First-principles data

crystal & symmetry & theory & remark & result \\
\hline
Ba3Nd2Y2O9 & R32 & r2SCAN & - & conventional cell volume (hexagonal axes, 48 atoms) 857.8 Å³ \\
tetragonal CsAg₂OCl & P4/mmm & MACE-MPA-0 (machine-learned potential) & doubtful: it relaxed to a cell whose proportions differ from the given one's by over 8% & conventional cell volume 137.3 Å³; number of formula units Z 1; volume per atom 27.47 Å³ \\
orthorhombic NdTiTe₃ & Cmcm & HSE06+D3 & - & conventional cell volume (20 atoms) 544.4 Å³ \\
rhombohedral As₄Te₃ & R3̄m & HSE12s & - & conventional cell volume (hexagonal axes, Z = 3) 546.5 Å³ \\